First-principles data

r2SCAN run on B19 WIr finished: total spin moment = 0.00 μB/formula unit
r²SCAN+U run on starovaite (KCu5V3O13) finished: total spin moment = 0.00 μB/formula unit
HSE06 run on hexagonal CoNiPd2 in P-6m2, #187 (remark: another spin order may be lower) finished: total spin moment = 3.91 μB/formula unit
r²SCAN+rVV10 run on Tl3MgPu2S6 in C2/m finished: total spin moment = 9.0 μB/formula unit
r2SCAN run on orthorhombic Y3P2Se in Immm, #71 finished: total spin moment = 0.00 μB/formula unit
r²SCAN+rVV10 run on hexagonal Rb4Be3P3Br in P-6m2, #187 finished: total spin moment = 0.00 μB/formula unit
r²SCAN+U run on triclinic MnTa3(PO4)6 in P1, #1 finished: total spin moment = 4.00 μB/formula unit
r²SCANh run on orthorhombic LaIrO3 in Pnma, #62 finished: total spin moment = 0.00 μB/formula unit
OFR2 run on tetragonal NpAu2Ge2 in I4/mmm, #139 (remark: not the ground state) finished: total spin moment = 3.98 μB/formula unit
PBEsol run on rhombohedral ThFe3 in R-3m, #166 finished: total spin moment = 5.48 μB/formula unit
r2SCAN run on tetragonal RaAu2Si2 in I4/mmm, #139 finished: total spin moment = 0.00 μB/formula unit
r²SCAN+rVV10 run on BaNiO3-type BaTiSe3 finished: total spin moment = 0.00 μB/formula unit
LDA run on Co3Fe in C2/m finished: total spin moment = 7.25 μB/formula unit
r2SCAN run on cubic Ta2Ni21B6 in Fm-3m, #225 finished: total spin moment = 0.00 μB/formula unit
r2SCAN run on orthorhombic Ni5In in Cmmm, #65 finished: total spin moment = 2.49 μB/formula unit
r2SCAN run on MnFeSn in P-3m1 finished: total spin moment = 0.00 μB/formula unit
LDA run on cubic FeNiO2 in Fd-3m, #227 (remark: not the ground state) finished: total spin moment = 5.91 μB/formula unit
AM05 run on tetragonal Pd6NiBi in P4/mmm, #123 (remark: another spin order may be lower) finished: total spin moment = 1.21 μB/formula unit
r2SCAN run on monoclinic MgMnAu6 in C2/m, #12 finished: total spin moment = 0.00 μB/formula unit
PBEsol run on L12 FeNi3 finished: total spin moment = 4.77 μB/formula unit
r2SCAN run on orthorhombic LiI·H2O in Cmcm, #63 finished: total spin moment = 0.00 μB/formula unit
PBEsol run on tetragonal CsRbS in P4/nmm, #129 finished: total spin moment = 0.00 μB/formula unit
HSE06 run on cubic BaLaMgTaO6 in F-43m, #216 finished: total spin moment = 0.00 μB/formula unit
r2SCAN run on Zr3Ge2Sb4 in Pmm2 finished: total spin moment = 0.00 μB/formula unit
r²SCAN+rVV10 run on rhombohedral W2ON2 in R3m, #160 finished: total spin moment = 0.00 μB/formula unit
PBE+U run on monoclinic Ca7CoPt2O12 in C2, #5 (remark: another spin order may be lower) finished: total spin moment = 2.99 μB/formula unit
r²SCAN+rVV10 run on RbY3Hf2O9 in P21 finished: total spin moment = 0.00 μB/formula unit
r2SCAN run on Co2PdNi4 in C2/m (remark: another spin order may be lower) finished: total spin moment = 7.03 μB/formula unit
r2SCAN run on monoclinic Fe5Pd3 in C2/m, #12 finished: total spin moment = 15.82 μB/formula unit
PBE run on orthorhombic UMoC2 in Pnma, #62 finished: total spin moment = 0.00 μB/formula unit
r²SCAN+rVV10 run on orthorhombic Sn2Se3S in Pmmn, #59 finished: total spin moment = 0.00 μB/formula unit
r2SCAN run on orthorhombic ScMn2B6 in Immm, #71 (remark: other calculations of this phase find no net moment) finished: total spin moment = 2.81 μB/formula unit